crystal; symmetry; method; result; observed
C4H7AsO2S2; Fdd2; r²SCAN+rVV10; "shear modulus 9 GPa; Young's modulus 23 GPa"; -
ThLa2; P6/mmm; r²SCAN+rVV10; "shear modulus 10 GPa; Young's modulus 27 GPa"; -
NbTa3C4; R-3m; r2SCAN; "shear modulus 228 GPa; Young's modulus 556 GPa"; -
Ta15Ba2O32; R-3; r2SCAN; "shear modulus 79.1 GPa; Young's modulus 201 GPa; Poisson ratio 0.27; density 9.30 g/cm³; hydrostatic bulk modulus 146 GPa; universal anisotropy index 0.16"; -
Ni6In2N; Fm-3m; r2SCAN; "shear modulus 55.8 GPa; Young's modulus 151 GPa; Poisson ratio 0.36; density 9.27 g/cm³; hydrostatic bulk modulus 176 GPa; universal anisotropy index 0.73"; -
anilite (Cu7S4); -; r2SCAN; "shear modulus 18 GPa; Young's modulus 50 GPa"; -
GaTeCl; Pnnm; r²SCAN+rVV10; "shear modulus 15.4 GPa; Young's modulus 37.6 GPa; Poisson ratio 0.22; density 4.49 g/cm³; hydrostatic bulk modulus 20.2 GPa; universal anisotropy index 1.3"; GaTeCl (phase not stated): density 4.17 g/cm³
EuNbO4; C2/c; r2SCAN; "shear modulus 59.2 GPa; Young's modulus 155 GPa; Poisson ratio 0.31; density 6.69 g/cm³; hydrostatic bulk modulus 133 GPa; universal anisotropy index 0.64"; -
InCuF6; C2/m; r²SCAN+rVV10; "shear modulus 29.4 GPa; Young's modulus 75.1 GPa; Poisson ratio 0.28; density 4.96 g/cm³; hydrostatic bulk modulus 39.7 GPa; universal anisotropy index 9.5"; -
NiUGe; Pnma; r2SCAN; "shear modulus 57.6 GPa; Young's modulus 143 GPa; Poisson ratio 0.25; density 11.4 g/cm³; hydrostatic bulk modulus 91.5 GPa; universal anisotropy index 0.42"; -
h-ScMnO3; -; r²SCAN+U; "shear modulus 78.5 GPa; Young's modulus 207 GPa; Poisson ratio 0.32; density 4.47 g/cm³; hydrostatic bulk modulus 186 GPa; universal anisotropy index 0.88"; density 4.48 g/cm³ (hexagonal, LuMnO3 type, X-ray)
In4IrSr; Pmma; r2SCAN; "shear modulus 39.0 GPa; Young's modulus 97.8 GPa; Poisson ratio 0.25; density 8.44 g/cm³; hydrostatic bulk modulus 65.6 GPa; universal anisotropy index 0.24"; -